Calculated properties

* ordered InSe₀.₅S₀.₅, atomically thin sheet, two layers, parallel, S over Se: LDA bilayer binding energy 0.067 J/m^2
* S₂Sb₂Te, atomically thin sheet, two layers, parallel, S over Te: rev-vdW-DF2 bilayer binding energy 0.327 J/m^2
* At₂Pb, atomically thin sheet, two layers, parallel, At over a deeper At: r2SCAN+rVV10 bilayer binding energy 0.206 J/m^2
* Te2As2S, sheet, two layers, parallel, Te over S: PET-MAD-S 1.6+D3(BJ) (machine-learned potential) bilayer binding energy 0.345 J/m^2